First-principles data

Task: estimate the PBE0 result for the (V_Al + C_Al) complex in alpha-alumina (R-3c) (remark: v_Al(+2) can rearrange into a lower defect; the host may rearrange around v_Al(+2); v_Al can rearrange into a lower defect).
Answer: binding energy Eb (C_Al^+ + V_Al^2+ ⇌ (C_Al–V_Al)^3+, energy released on pairing) 0.70 eV

Task: estimate the DFT-HSE06 result for the (V_O + P_Si) complex in alpha-quartz silica (P3221).
Answer: binding energy Eb (Fermi energy at mid-gap, energy released on pairing) 0.53 eV and binding energy Eb (neutral defects, energy released on pairing) 1.41 eV

Task: estimate the DFT-r2SCAN result for C on O's site next to Hf on In's site in bixbyite In2O3 (Ia-3) (remark: the host may rearrange around C_O–Hf_In(+5); C_O–Hf_In(+5) may not be converged; the host may rearrange around C_O(+4)).
Answer: binding energy Eb (C_O^4+ + Hf_In^+ ⇌ (C_O–Hf_In)^5+, energy released on pairing) -1.65 eV

Task: estimate the DFT-HSE06 result for the (P_Ge + B_Ge) complex in germanium-I.
Answer: binding energy Eb (B_Ge^- + P_Ge^+ ⇌ (B_Ge–P_Ge)^0, energy released on pairing) 0.20 eV

Q: What does DFT-HSE06 give for F on C's site next to interstitial N in 4H-SiC (P63mc) (remark: F_C–N_i can rearrange into a lower defect; N_i can rearrange into a lower defect)?
A: The binding energy Eb (F_C^+ + N_i^0 ⇌ (F_C–N_i)^+, energy released on pairing) is 4.04 eV.

Task: estimate the DFT-HSE06 result for the (V_Ca + V_Ca) complex in cubic calcium fluoride (remark: v_Ca–v_Ca(-4) may not be converged).
Answer: binding energy Eb (V_Ca^2- + V_Ca^2- ⇌ (V_Ca–V_Ca)^4-, energy released on pairing) -2.21 eV

Q: What does PBE0 give for the (F_i + N_O) complex in monoclinic hafnium oxide (P21/c) (remark: N_O–F_i can rearrange into a lower defect; F_i can rearrange into a lower defect)?
A: The binding energy Eb (N_O^- + F_i^- ⇌ (N_O–F_i)^2-, energy released on pairing) is -0.12 eV.

Q: What does DFT-r2SCAN give for Se on As's site next to Si on As's site in zinc-blende GaAs (F-43m)?
A: The binding energy Eb (Se_As^+ + Si_As^- ⇌ (Se_As–Si_As)^0, energy released on pairing) is 0.28 eV.

Q: What does PBE0 give for Ag on Zn's site next to Li on Zn's site in wurtzite ZnO (P63mc) (remark: Li_Zn probably holds its hole too weakly here)?
A: The binding energy Eb (Ag_Zn^+ + Li_Zn^- ⇌ (Ag_Zn–Li_Zn)^0, energy released on pairing) is 0.59 eV, the binding energy Eb (Ag_Zn^0 + Li_Zn^- ⇌ (Ag_Zn–Li_Zn)^-, energy released on pairing) is 0.19 eV and the binding energy Eb (Ag_Zn^- + Li_Zn^- ⇌ (Ag_Zn–Li_Zn)^2-, energy released on pairing) is -0.43 eV.

Task: estimate the DFT-HSE06 result for the (Sb_Ge + Al_Ge) complex in rutile germanium dioxide.
Answer: binding energy Eb (Al_Ge^- + Sb_Ge^+ ⇌ (Al_Ge–Sb_Ge)^0, energy released on pairing) 0.47 eV

Task: estimate the DFT-r2SCAN result for Al on Zn's site next to a vacancy of Zn in zinc-blende ZnSe (F-43m).
Answer: binding energy Eb (Al_Zn^+ + V_Zn^- ⇌ (Al_Zn–V_Zn)^0, energy released on pairing) 0.56 eV and binding energy Eb (Al_Zn^+ + V_Zn^2- ⇌ (Al_Zn–V_Zn)^-, energy released on pairing) 0.82 eV

Task: estimate the DFT-HSE06 result for the (V_N + Hf_Si) complex in β-silicon nitride.
Answer: binding energy Eb (Hf_Si^0 + V_N^3+ ⇌ (Hf_Si–V_N)^3+, energy released on pairing) 1.00 eV, binding energy Eb (Hf_Si^0 + V_N^+ ⇌ (Hf_Si–V_N)^+, energy released on pairing) 1.57 eV, binding energy Eb (Hf_Si^0 + V_N^0 ⇌ (Hf_Si–V_N)^0, energy released on pairing) 2.27 eV, binding energy Eb (Hf_Si^0 + V_N^- ⇌ (Hf_Si–V_N)^-, energy released on pairing) 2.33 eV, binding energy Eb (Hf_Si^- + V_N^- ⇌ (Hf_Si–V_N)^2-, energy released on pairing) 2.25 eV and binding energy Eb (Hf_Si^- + V_N^2- ⇌ (Hf_Si–V_N)^3-, energy released on pairing) 1.80 eV

Task: estimate the DFT-r2SCAN result for the (F_i + Al_Ga) complex in wurtzite gallium nitride (P63mc) (remark: Al_Ga–F_i can rearrange into a lower defect; F_i can rearrange into a lower defect).
Answer: binding energy Eb (Al_Ga^0 + F_i^+ ⇌ (Al_Ga–F_i)^+, energy released on pairing) 0.29 eV and binding energy Eb (Al_Ga^0 + F_i^- ⇌ (Al_Ga–F_i)^-, energy released on pairing) 0.32 eV

Q: What does DFT-HSE06 give for B on N's site next to a vacancy of N in h-BN (P63/mmc) (remark: B_N–v_N(-2) has rearranged away from the named sites)?
A: The binding energy Eb (B_N^- + V_N^- ⇌ (B_N–V_N)^2-, energy released on pairing) is 0.97 eV.

Task: estimate the DFT-HSE06 result for the (F_i + C_Si) complex in zinc-blende SiGe (F-43m) (alloy with ordered site occupancy) (remark: the host may rearrange around C_Si–F_i(0); C_Si(0) can rearrange into a lower defect; F_i can rearrange into a lower defect).
Answer: binding energy Eb (neutral defects, energy released on pairing) 0.33 eV

Q: What does DFT-HSE06 give for the (F_O + F_O) complex in rutile tin dioxide (P42/mnm)?
A: The binding energy Eb (F_O^+ + F_O^+ ⇌ (F_O–F_O)^2+, energy released on pairing) is -0.24 eV.

Task: estimate the DFT-HSE06 result for the (H_i + Ga_Sb) complex in zinc-blende gallium antimonide (F-43m).
Answer: binding energy Eb (Ga_Sb^2- + H_i^+ ⇌ (Ga_Sb–H_i)^-, energy released on pairing) 1.41 eV

Q: What does DFT-r2SCAN give for the (Zr_La + F_O) complex in hexagonal lanthanum oxide?
A: The binding energy Eb (F_O^+ + Zr_La^+ ⇌ (F_O–Zr_La)^2+, energy released on pairing) is 0.04 eV and the binding energy Eb (F_O^+ + Zr_La^- ⇌ (F_O–Zr_La)^0, energy released on pairing) is 0.33 eV.

Q: What does DFT-r2SCAN give for the (Cu_i + Zn_Si) complex in diamond cubic silicon (Fd-3m)?
A: The binding energy Eb (Zn_Si^0 + Cu_i^+ ⇌ (Zn_Si–Cu_i)^+, energy released on pairing) is 0.79 eV, the binding energy Eb (Zn_Si^- + Cu_i^+ ⇌ (Zn_Si–Cu_i)^0, energy released on pairing) is 1.01 eV and the binding energy Eb (Zn_Si^2- + Cu_i^+ ⇌ (Zn_Si–Cu_i)^-, energy released on pairing) is 1.24 eV.

Task: estimate the PBE0 result for the (V_N + Zn_Al) complex in wurtzite aluminum nitride (P63mc).
Answer: binding energy Eb (Zn_Al^0 + V_N^2+ ⇌ (Zn_Al–V_N)^2+, energy released on pairing) 2.53 eV, binding energy Eb (Zn_Al^- + V_N^2+ ⇌ (Zn_Al–V_N)^+, energy released on pairing) 2.03 eV, binding energy Eb (Zn_Al^- + V_N^+ ⇌ (Zn_Al–V_N)^0, energy released on pairing) 1.50 eV, binding energy Eb (Zn_Al^- + V_N^0 ⇌ (Zn_Al–V_N)^-, energy released on pairing) 0.86 eV and binding energy Eb (Zn_Al^- + V_N^- ⇌ (Zn_Al–V_N)^2-, energy released on pairing) 0.19 eV

Q: What does DFT-HSE06 give for the (V_Sc + Si_Sc) complex in cubic scandium oxide (remark: the host may rearrange around Si_Sc–v_Sc(+2); the host may rearrange around v_Sc(+1))?
A: The binding energy Eb (Si_Sc^+ + V_Sc^+ ⇌ (Si_Sc–V_Sc)^2+, energy released on pairing) is 0.99 eV.

Q: What does DFT-HSE06 give for the (Li_Ga + Cl_O) complex in beta-gallium oxide (C2/m) (remark: the host may rearrange around Cl_O–Li_Ga(+2))?
A: The binding energy Eb (Cl_O^+ + Li_Ga^+ ⇌ (Cl_O–Li_Ga)^2+, energy released on pairing) is 0.84 eV.

Q: What does PBE0 give for the (Zn_Ga + N_O) complex in InGaZnO4 (IGZO) (P2/m) (alloy with ordered site occupancy) (remark: N_O–Zn_Ga(+3) may not be converged; N_O(+4) may not be converged)?
A: The binding energy Eb (N_O^4+ + Zn_Ga^- ⇌ (N_O–Zn_Ga)^3+, energy released on pairing) is 1.74 eV.

Q: What does DFT-r2SCAN give for Sc on Hf's site next to Ti on Hf's site in HfZrO4 (Pc) (an ordered alloy) (remark: the host may rearrange around Sc_Hf–Ti_Hf(+2); the host may rearrange around Sc_Hf(+1))?
A: The binding energy Eb (Sc_Hf^+ + Ti_Hf^+ ⇌ (Sc_Hf–Ti_Hf)^2+, energy released on pairing) is -0.03 eV.

Q: What does DFT-r2SCAN give for the (V_W + V_Se) complex in 2H-tungsten diselenide (remark: a lower state of v_Se–v_W(-1) may be missing)?
A: The binding energy Eb (V_Se^0 + V_W^- ⇌ (V_Se–V_W)^-, energy released on pairing) is 1.89 eV.

Q: What does DFT-r2SCAN give for the (V_W + N_S) complex in 2H-tungsten disulfide (remark: N_S–v_W(-3) may not be converged)?
A: The binding energy Eb (N_S^- + V_W^2- ⇌ (N_S–V_W)^3-, energy released on pairing) is -1.04 eV.